Computed values

Formula; Method; Result
2D heterostructure HfSSe/Mo₀.₇₅W₀.₂₅Se₂; HSE06 with r2SCAN's spin-orbit shift; "calculated E_g(bottom layer) 1.78 eV; calculated E_g(top layer) 1.41 eV"
2D heterostructure Bi₂Te₂Se/GaS; HSE06 with r2SCAN's spin-orbit shift; calculated E_g(bottom layer) 3.30 eV
GeI2 on WTeSe; HSE06 with r2SCAN's spin-orbit shift; "calculated E_g(bottom layer) 1.49 eV; calculated E_g(top layer) 2.66 eV"
2D heterostructure In2Se3-tet/arsenene; HSE06 with r2SCAN's spin-orbit shift; "calculated E_g(bottom layer) 2.12 eV; calculated E_g(top layer) 1.50 eV"
2D heterostructure Mo₀.₅W₀.₅Te₂/SiH; HSE06 with r2SCAN's spin-orbit shift; "calculated E_g(bottom layer) 2.91 eV; calculated E_g(top layer) 1.29 eV"
arsenene on MoS2; HSE06 with r2SCAN's spin-orbit shift; "calculated E_g(bottom layer) 2.074 eV; calculated E_g(top layer) 2.117 eV"